* CuFeCrO4 (P4122): r2SCAN+U electric field gradient (EFG) V_zz at chromium nuclei 3.52 ×10²¹ V/m², η_Q(Cr) 0.33, magnitude of the Cr quadrupole coupling constant 12.8 MHz, maximum chromium nuclear quadrupole resonance (NQR) frequency 6.51 MHz
* Ti-Pt-Cu compound Ti2Pt3Cu3 (R32, No. 155): r2SCAN electric field gradient (EFG) V_zz at titanium nuclei 3.43 ×10²¹ V/m², η_Q(Ti) 0.00, magnitude of the Ti quadrupole coupling constant 20.5 MHz, maximum titanium nuclear quadrupole resonance (NQR) frequency 4.39 MHz, electric field gradient (EFG) V_zz at copper nuclei -4.37 ×10²¹ V/m², η_Q(Cu) 0.64
* BaYZn3CoO7 (Cmc2_1, No. 36): r2SCAN+U electric field gradient (EFG) V_zz at barium nuclei -4.87 ×10²¹ V/m², η_Q(Ba) 0.55, magnitude of the Ba quadrupole coupling constant 27.8 MHz, maximum barium nuclear quadrupole resonance (NQR) frequency 14.6 MHz, electric field gradient (EFG) V_zz at yttrium nuclei -2.20 ×10²¹ V/m², η_Q(Y) 0.99
* strontium yttrium bismuth oxide (Sr2YBiO6) (C2/m, No. 12): r2SCAN electric field gradient (EFG) V_zz at strontium nuclei -5.43 ×10²¹ V/m², η_Q(Sr) 0.55, magnitude of the Sr quadrupole coupling constant 40.0 MHz, maximum strontium nuclear quadrupole resonance (NQR) frequency 6.51 MHz, electric field gradient (EFG) V_zz at yttrium nuclei -2.56 ×10²¹ V/m², η_Q(Y) 0.03
* barium platinum gallium silicide (Ba2Pt6GaSi) (R-3m, No. 166): r2SCAN electric field gradient (EFG) V_zz at barium nuclei -7.64 ×10²¹ V/m², η_Q(Ba) 0.00, magnitude of the Ba quadrupole coupling constant 43.6 MHz, maximum barium nuclear quadrupole resonance (NQR) frequency 21.8 MHz, electric field gradient (EFG) V_zz at gallium nuclei -12.2 ×10²¹ V/m², η_Q(Ga) 0.00
* C12H8MnN2O4 (C2/c): r2SCAN+rVV10 electric field gradient (EFG) V_zz at nitrogen nuclei -7.73 ×10²¹ V/m², η_Q(N) 0.25, magnitude of the N quadrupole coupling constant 3.82 MHz, maximum nitrogen nuclear quadrupole resonance (NQR) frequency 3.11 MHz, electric field gradient (EFG) V_zz at manganese nuclei 1.35 ×10²¹ V/m², η_Q(Mn) 0.47
* Zr-V-Ga compound ZrVGa (Pnma, No. 62): r2SCAN electric field gradient (EFG) V_zz at zirconium nuclei 2.63 ×10²¹ V/m², η_Q(Zr) 0.24, magnitude of the Zr quadrupole coupling constant 11.2 MHz, maximum zirconium nuclear quadrupole resonance (NQR) frequency 3.32 MHz, electric field gradient (EFG) V_zz at vanadium nuclei 2.22 ×10²¹ V/m², η_Q(V) 0.21
* Zr4CuN2 (Cmcm): r2SCAN electric field gradient (EFG) V_zz at copper nuclei 3.98 ×10²¹ V/m², η_Q(Cu) 0.85, magnitude of the Cu quadrupole coupling constant 21.2 MHz, maximum copper nuclear quadrupole resonance (NQR) frequency 11.8 MHz, electric field gradient (EFG) V_zz at nitrogen nuclei -0.25 ×10²¹ V/m², η_Q(N) 0.96
* radium hafnium selenide (Ra3Hf2Se7) (I4/mmm, No. 139): r2SCAN+rVV10 electric field gradient (EFG) V_zz at hafnium nuclei -2.96 ×10²¹ V/m², η_Q(Hf) 0.00, magnitude of the Hf quadrupole coupling constant 241 MHz, maximum hafnium nuclear quadrupole resonance (NQR) frequency 51.7 MHz
* Mg-Ni-Au compound Mg2NiAu8 (Immm, No. 71): r2SCAN electric field gradient (EFG) V_zz at magnesium nuclei -1.43 ×10²¹ V/m², η_Q(Mg) 0.31, magnitude of the Mg quadrupole coupling constant 6.88 MHz, maximum magnesium nuclear quadrupole resonance (NQR) frequency 2.03 MHz
* C18H48Si4Sn (R3): r2SCAN+rVV10 electric field gradient (EFG) V_zz at tin nuclei -2.03 ×10²¹ V/m², η_Q(Sn) 0.00
* PtGeTe (Pmn2_1, No. 31): r2SCAN electric field gradient (EFG) V_zz at germanium nuclei 12.3 ×10²¹ V/m², η_Q(Ge) 0.33, magnitude of the Ge quadrupole coupling constant 58.3 MHz, maximum germanium nuclear quadrupole resonance (NQR) frequency 9.63 MHz, electric field gradient (EFG) V_zz at tellurium nuclei 12.3 ×10²¹ V/m², η_Q(Te) 0.92